Computed values

According to r2SCAN+rVV10, MgMnI4 (space group R-3m) has a highest magnetic moment on any atom of 4.54 μ_B, a μ_0M_s of 0.00 T and a magnetic energy difference ΔE = E_other − E_FM (lowest-energy other order) of -1 meV per magnetic atom.

According to r2SCAN+rVV10, Eu(OH)Cl (space group P63mc) has a highest magnetic moment on any atom of 6.71 μ_B, a μ_0M_s of 1.16 T and a magnetic energy difference ΔE = E_other − E_FM (lowest-energy other order) of 2 meV per magnetic atom.

According to r2SCAN+rVV10, GdMgAu2 (space group I4/mmm) has a highest magnetic moment on any atom of 7.12 μ_B, a μ_0M_s of 1.05 T, an absolute DOS spin polarization at E_F of 7 % and a magnetic energy difference ΔE = E_other − E_FM (lowest-energy other order) of 8.4 meV per magnetic atom.

According to DFT (r2SCAN), Zr2FeSb2 (space group Pmc21) has a highest magnetic moment on any atom of 2.23 μ_B, a μ_0M_s of 0.00 T, an absolute DOS spin polarization at E_F of 0.0 % and a magnetic energy difference ΔE = E_other − E_FM (lowest-energy other order) of -46 meV per magnetic atom.

According to r2SCAN+U, CsFeTiO4 (space group R-3m) has a highest magnetic moment on any atom of 3.69 μ_B, a μ_0M_s of 0.00 T and a magnetic energy difference ΔE = E_other − E_FM (lowest-energy other order) of -129 meV per magnetic atom.

At the DFT (r2SCAN) level, MoFeP (space group Pnma) shows a highest magnetic moment on any atom of 0.44 μ_B, a μ_0M_s of 0.00 T, an absolute DOS spin polarization at E_F of 0.0 % and a magnetic energy difference ΔE = E_other − E_FM (lowest-energy other order) of -4.4 meV per magnetic atom.

According to DFT (r2SCAN), Ti2TaCuCd (space group I4mm) has a highest magnetic moment on any atom of 0.63 μ_B, a μ_0M_s of 0.00 T, an absolute DOS spin polarization at E_F of 0.0 % and a magnetic energy difference ΔE = E_other − E_FM (lowest-energy other order) of -5 meV per magnetic atom.

According to r2SCAN+U, Li3Fe2PdF12 (space group P21/c) has a highest magnetic moment on any atom of 4.03 μ_B, a μ_0M_s of 0.00 T and a magnetic energy difference ΔE = E_other − E_FM (lowest-energy other order) of -39 meV per magnetic atom.

At the hybrid DFT (HSE06) level, MnCN2 (space group P63/mmc) shows a highest magnetic moment on any atom of 4.28 μ_B, a μ_0M_s of 0.00 T and a magnetic energy difference ΔE = E_other − E_FM (lowest-energy other order) of -68 meV per magnetic atom.

At the DFT (r2SCAN) level, Ti4Mn3Cu (space group Im-3m) shows a highest magnetic moment on any atom of 1.90 μ_B, a μ_0M_s of 0.17 T and an absolute DOS spin polarization at E_F of 64 %.

At the r2SCAN+rVV10 level, RbCuBr3 (space group Pbcn) shows a highest magnetic moment on any atom of 0.49 μ_B, a μ_0M_s of 0.00 T and a magnetic energy difference ΔE = E_other − E_FM (lowest-energy other order) of -10 meV per magnetic atom.

According to DFT (PBE), MnCo2B (space group Pnma) has a highest magnetic moment on any atom of 2.60 μ_B, a μ_0M_s of 1.52 T, an absolute DOS spin polarization at E_F of 21 % and a magnetic energy difference ΔE = E_other − E_FM (lowest-energy other order) of 68 meV per magnetic atom.

At the r2SCAN+rVV10 level, AgFeCl5 (space group P-1) shows a highest magnetic moment on any atom of 3.71 μ_B, a μ_0M_s of 0.00 T and a magnetic energy difference ΔE = E_other − E_FM (lowest-energy other order) of -13 meV per magnetic atom.

At the r2SCAN+U level, Li2AlMoO4 (space group P2/c) shows a highest magnetic moment on any atom of 1.64 μ_B, a μ_0M_s of 0.00 T and a magnetic energy difference ΔE = E_other − E_FM (lowest-energy other order) of -737 meV per magnetic atom.

According to r2SCAN+U, CrHfF6 (space group P-1) (remark: the magnetic order is undecided) has a highest magnetic moment on any atom of 3.17 μ_B, a μ_0M_s of 0.00 T and a magnetic energy difference ΔE = E_other − E_FM (lowest-energy other order) of 0.0 meV per magnetic atom.

According to DFT (r2SCAN), AlV2O4 (space group Fd-3m) has a highest magnetic moment on any atom of 1.77 μ_B and an absolute DOS spin polarization at E_F of 0.0 %.